DFT results

According to HSE, a substitutional hydrogen impurity at the nitrogen site (H_{N}) in melt-quenched amorphous Si4N2O5 (remark: this method missed its lab check in oxides; a learned potential made the glass; HSE06 spreads holes too much in silica; often inside a band) has a spread (1σ) across sites of the vertical defect level above E_v for charge +1 to +2 of 0.36 eV.

According to HSE, a substitutional zirconium impurity at the aluminum site (Zr_{Al}) in melt-quenched amorphous Al2HfO5 (remark: this method missed its lab check; a learned potential made the glass; only 3 of 6 sites gave a value) has a spread (1σ) across sites of the vertical defect level above E_v for charge +1 to 0 of 0.21 eV.

At the HSE level, Mo on Y's site in amorphous Y2O3 (remark: this method missed its lab check; a learned potential made the glass) shows a spread (1σ) across sites of the vertical defect level above E_v for charge +3 to +2 of 0.34 eV, a spread (1σ) across sites of the vertical defect level above E_v for charge +2 to +3 of 0.18 eV, a spread (1σ) across sites of the vertical defect level above E_v for charge +2 to +1 of 0.32 eV, a spread (1σ) across sites of the vertical defect level above E_v for charge +1 to +2 of 0.15 eV, a spread (1σ) across sites of the vertical defect level above E_v for charge +1 to 0 of 0.19 eV and a spread (1σ) across sites of the vertical defect level above E_v for charge 0 to +1 of 0.24 eV.

At the HSE level, interstitial O in amorphous Ta2O5 (remark: this method missed its lab check; a learned potential made the glass; only 3 of 6 sites gave a value) shows a spread (1σ) across sites of the vertical defect level above E_v for charge 0 to +1 of 0.25 eV.

At the HSE level, a substitutional lutetium impurity at the hafnium site (Lu_{Hf}) in melt-quenched amorphous HfSiO4 (remark: this method missed its lab check; a learned potential made the glass; only 3 of 6 sites gave a value) shows a spread (1σ) across sites of the vertical defect level above E_v for charge 0 to -1 of 0.52 eV.

According to HSE, an interstitial titanium atom (Ti_{i}) in melt-quenched amorphous HfO2 (remark: this method missed its lab check; a learned potential made the glass) has a spread (1σ) across sites of the vertical defect level above E_v for charge +4 to +3 of 0.21 eV, a spread (1σ) across sites of the vertical defect level above E_v for charge +3 to +4 of 0.35 eV, a spread (1σ) across sites of the vertical defect level above E_v for charge +3 to +2 of 0.23 eV, a spread (1σ) across sites of the vertical defect level above E_v for charge +2 to +3 of 0.25 eV and a spread (1σ) across sites of the vertical defect level above E_v for charge +1 to +2 of 0.40 eV.

At the HSE level, Tl on Si's site in amorphous Si2N2O (remark: this method missed its lab check in oxides; a learned potential made the glass; only 2 of 6 sites gave a value) shows a spread (1σ) across sites of the vertical defect level above E_v for charge -1 to 0 of 0.10 eV.

According to HSE, a substitutional rhodium impurity at the aluminum site (Rh_{Al}) in melt-quenched amorphous Al2O3 (remark: this method missed its lab check; a learned potential made the glass; often inside a band) has a spread (1σ) across sites of the vertical defect level above E_v for charge -1 to -2 of 0.41 eV.

At the HSE level, a substitutional tungsten impurity at the gallium site (W_{Ga}) in melt-quenched amorphous Ga2O3 (remark: this method missed its lab check; a learned potential made the glass) shows a spread (1σ) across sites of the vertical defect level above E_v for charge +2 to +3 of 0.45 eV, a spread (1σ) across sites of the vertical defect level above E_v for charge +1 to +2 of 0.17 eV, a spread (1σ) across sites of the vertical defect level above E_v for charge 0 to +1 of 0.55 eV and a spread (1σ) across sites of the vertical defect level above E_v for charge -1 to 0 of 0.47 eV.

At the HSE level, an interstitial lithium atom (Li_{i}) in melt-quenched amorphous Al2MgO4 (remark: this method missed its lab check; a learned potential made the glass; only 2 of 6 sites gave a value) shows a spread (1σ) across sites of the vertical defect level above E_v for charge 0 to +1 of 0.57 eV.

At the HSE level, a substitutional selenium impurity at the indium site (Se_{In}) in melt-quenched amorphous In2O3 (remark: this method missed its lab check; a learned potential made the glass; often inside a band) shows a spread (1σ) across sites of the vertical defect level above E_v for charge +2 to +3 of 0.18 eV.

According to HSE, a substitutional chromium impurity at the titanium site (Cr_{Ti}) in melt-quenched amorphous TiO2 (remark: this method missed its lab check; a learned potential made the glass) has a spread (1σ) across sites of the vertical defect level above E_v for charge +1 to +2 of 0.15 eV, a spread (1σ) across sites of the vertical defect level above E_v for charge +1 to 0 of 0.32 eV, a spread (1σ) across sites of the vertical defect level above E_v for charge 0 to +1 of 0.17 eV, a spread (1σ) across sites of the vertical defect level above E_v for charge 0 to -1 of 0.43 eV and a spread (1σ) across sites of the vertical defect level above E_v for charge -1 to 0 of 0.21 eV.

At the HSE level, holes trapped by the film itself in amorphous Al3O3N (remark: this method missed its lab check in oxides; a learned potential made the glass) shows a spread (1σ) across sites of the vertical defect level above E_v for charge +1 to 0 of 0.63 eV.

According to HSE, a substitutional chromium impurity at the lanthanum site (Cr_{La}) in melt-quenched amorphous La2O3 (remark: this method missed its lab check; a learned potential made the glass) has a spread (1σ) across sites of the vertical defect level above E_v for charge +3 to +2 of 0.14 eV, a spread (1σ) across sites of the vertical defect level above E_v for charge +2 to +1 of 0.16 eV, a spread (1σ) across sites of the vertical defect level above E_v for charge +1 to +2 of 0.15 eV, a spread (1σ) across sites of the vertical defect level above E_v for charge +1 to 0 of 0.31 eV, a spread (1σ) across sites of the vertical defect level above E_v for charge 0 to +1 of 0.19 eV and a spread (1σ) across sites of the vertical defect level above E_v for charge 0 to -1 of 0.39 eV.

At the HSE level, Te on Al's site in amorphous LaAlO3 (remark: this method missed its lab check; a learned potential made the glass) shows a spread (1σ) across sites of the vertical defect level above E_v for charge +3 to +2 of 0.51 eV, a spread (1σ) across sites of the vertical defect level above E_v for charge +2 to +1 of 0.42 eV and a spread (1σ) across sites of the vertical defect level above E_v for charge 0 to +1 of 0.41 eV.

According to HSE, a substitutional carbon impurity at the silicon site (C_{Si}) in melt-quenched amorphous Si3N4 (remark: this method missed its lab check in oxides; a learned potential made the glass; only 2 of 6 sites gave a value) has a spread (1σ) across sites of the vertical defect level above E_v for charge 0 to -1 of 0.66 eV and a spread (1σ) across sites of the vertical defect level above E_v for charge -1 to -2 of 0.01 eV.

According to HSE, Si on Sn's site in amorphous SnO2 (remark: this method missed its lab check; a learned potential made the glass; often inside a band) has a spread (1σ) across sites of the vertical defect level above E_v for charge +1 to 0 of 0.48 eV.

At the HSE level, a substitutional lead impurity at the hafnium site (Pb_{Hf}) in melt-quenched amorphous La2Hf2O7 (remark: this method missed its lab check; a learned potential made the glass) shows a spread (1σ) across sites of the vertical defect level above E_v for charge 0 to -1 of 0.50 eV, a spread (1σ) across sites of the vertical defect level above E_v for charge -1 to 0 of 0.33 eV, a spread (1σ) across sites of the vertical defect level above E_v for charge -1 to -2 of 0.31 eV and a spread (1σ) across sites of the vertical defect level above E_v for charge -2 to -1 of 0.34 eV.

At the HSE level, an oxygen monovacancy (V_{O}) in melt-quenched amorphous La2Si2O7 (remark: this method missed its lab check; a learned potential made the glass; only 2 of 6 sites gave a value) shows a spread (1σ) across sites of the vertical defect level above E_v for charge -1 to -2 of 0.05 eV.